| crystal | symmetry | method | result |
|---|---|---|---|
| K2Tl2Te2Se | C2/m | r2SCAN+rVV10 | mean K Bader volume 23.5 Å³; mean Tl Bader volume 33.1 Å³; mean Te Bader volume 51.3 Å³; mean Se Bader volume 40.6 Å³ |
| BaSn₂F₆ | C2/c, monoclinic | r2SCAN | mean Ba Bader volume 24.8 Å³; mean Sn Bader volume 22.0 Å³; mean F Bader volume 14.5 Å³ |
| Cu4Zn2Ge | Cmmm | r2SCAN | mean Cu Bader volume 12.5 Å³; mean Zn Bader volume 13.6 Å³; mean Ge Bader volume 16.4 Å³ |
| LiBiPt2O4 | P4/nmm | r2SCAN | mean Li Bader volume 2.9 Å³; mean Bi Bader volume 18.5 Å³; mean Pt Bader volume 18.1 Å³; mean O Bader volume 11.6 Å³ |
| ScCrNi₄ | F4̄3m, cubic | r2SCAN | mean Sc Bader volume 10.2 Å³; mean Cr Bader volume 12.8 Å³; mean Ni Bader volume 13.4 Å³ |
| Pd₂Pt₃Cu₂ | C2/m, monoclinic | r2SCAN | mean Pd Bader volume 15.1 Å³; mean Pt Bader volume 16.1 Å³; mean Cu Bader volume 10.7 Å³ |
| Pd₄Cu₃Sn | P4/mmm, tetragonal | r2SCAN | mean Pd Bader volume 16.2 Å³; mean Cu Bader volume 11.4 Å³; mean Sn Bader volume 14.8 Å³ |
| Ta₈Tc | I4/mmm, tetragonal | r2SCAN | mean Ta Bader volume 17.3 Å³; mean Tc Bader volume 19.3 Å³ |
| Y4CAsS2 | I4/mmm | r2SCAN | mean Y Bader volume 15.0 Å³; mean C Bader volume 23.5 Å³; mean As Bader volume 31.8 Å³; mean S Bader volume 26.5 Å³ |
| PuBi₂ | Cmcm, orthorhombic | r2SCAN+rVV10 | mean Pu Bader volume 24.0 Å³; mean Bi Bader volume 32.3 Å³ |
| ZrRhPtCu | Pmmm, orthorhombic | r2SCAN | mean Zr Bader volume 11.8 Å³; mean Rh Bader volume 17.1 Å³; mean Pt Bader volume 19.7 Å³; mean Cu Bader volume 12.0 Å³ |
| FrRbSb3 | Fmmm | r2SCAN+rVV10 | mean Fr Bader volume 48.4 Å³; mean Rb Bader volume 30.9 Å³; mean Sb Bader volume 49.1 Å³ |
| K₄IrO₄ | C2/m, monoclinic | r2SCAN | mean K Bader volume 20.0 Å³; mean Ir Bader volume 19.6 Å³; mean O Bader volume 17.1 Å³ |
| SrCo4O8 | C2/m | r2SCAN+U | mean Sr Bader volume 19.4 Å³; mean Co Bader volume 6.9 Å³; mean O Bader volume 13.0 Å³ |
| ZrIrGe2 | Immm | r2SCAN | mean Zr Bader volume 15.1 Å³; mean Ir Bader volume 22.0 Å³; mean Ge Bader volume 16.9 Å³ |
| CaCu₂Si | Cmcm, orthorhombic | r2SCAN | mean Ca Bader volume 14.6 Å³; mean Cu Bader volume 18.7 Å³; mean Si Bader volume 18.2 Å³ |
| RbCdP | P63/mmc | r2SCAN+rVV10 | mean Rb Bader volume 28.5 Å³; mean Cd Bader volume 25.4 Å³; mean P Bader volume 34.3 Å³ |
| Hg(PF6)Br | P1 | r2SCAN+rVV10 | mean Hg Bader volume 21.3 Å³; mean P Bader volume 2.2 Å³; mean Br Bader volume 31.8 Å³; mean F Bader volume 13.7 Å³ |
| In₄SnSe₄ | Pa3̄, cubic | r2SCAN+rVV10 | mean In Bader volume 22.9 Å³; mean Sn Bader volume 33.2 Å³; mean Se Bader volume 33.9 Å³ |
| MgPd6Au8 | R-3 | r2SCAN | mean Mg Bader volume 5.1 Å³; mean Pd Bader volume 16.8 Å³; mean Au Bader volume 18.1 Å³ |
| Ba₄B₁₁O₂₀F | Cmc2₁, orthorhombic | r2SCAN | mean Ba Bader volume 25.9 Å³; mean B Bader volume 1.4 Å³; mean O Bader volume 15.0 Å³; mean F Bader volume 16.8 Å³ |
| Ba₂MnS₃ | Pnma, orthorhombic | r2SCAN+rVV10 | mean Ba Bader volume 26.5 Å³; mean Mn Bader volume 13.6 Å³; mean S Bader volume 31.5 Å³ |
| Sr₆Sb₂AsSe | P2₁/c, monoclinic | r2SCAN+rVV10 | mean Sr Bader volume 23.6 Å³; mean Sb Bader volume 66.5 Å³; mean As Bader volume 48.5 Å³; mean Se Bader volume 44.3 Å³ |
| Rb2NaZrOF5 | I4mm | r2SCAN | mean Rb Bader volume 24.8 Å³; mean Na Bader volume 8.0 Å³; mean Zr Bader volume 10.1 Å³; mean O Bader volume 17.9 Å³; mean F Bader volume 15.9 Å³ |
| C₆H₈ClN₃O₂ | P2₁/c, monoclinic | r2SCAN+rVV10 | mean C Bader volume 8.1 Å³; mean H Bader volume 5.7 Å³; mean O Bader volume 15.7 Å³; mean N Bader volume 11.4 Å³; mean Cl Bader volume 29.1 Å³ |
| CaOsF6 | R-3 | r2SCAN | mean Ca Bader volume 12.0 Å³; mean Os Bader volume 12.0 Å³; mean F Bader volume 16.1 Å³ |
| TaNbCAs | P6₃mc, hexagonal | r2SCAN | mean Ta Bader volume 12.4 Å³; mean Nb Bader volume 12.6 Å³; mean C Bader volume 11.9 Å³; mean As Bader volume 20.3 Å³ |
| AuGeBi | C2, monoclinic | r2SCAN+rVV10 | mean Au Bader volume 26.9 Å³; mean Ge Bader volume 20.4 Å³; mean Bi Bader volume 29.8 Å³ |
| chrysoberyl-type BeCr₂O₄ | - | r2SCAN+U | mean Be Bader volume 1.4 Å³; mean Cr Bader volume 7.7 Å³; mean O Bader volume 11.7 Å³ |
| Ba₃Cu₂Al₂F₁₆ | P2₁, monoclinic | r2SCAN+U | mean Ba Bader volume 23.4 Å³; mean Cu Bader volume 9.1 Å³; mean Al Bader volume 3.0 Å³; mean F Bader volume 13.4 Å³ |
| Ni2RuZnN | P4/mmm | r2SCAN | mean Ni Bader volume 10.7 Å³; mean Ru Bader volume 14.8 Å³; mean Zn Bader volume 12.0 Å³; mean N Bader volume 7.4 Å³ |
| NaCa₂InCl₈ | P2/m, monoclinic | r2SCAN+rVV10 | mean Na Bader volume 9.2 Å³; mean Ca Bader volume 13.2 Å³; mean In Bader volume 13.7 Å³; mean Cl Bader volume 32.8 Å³ |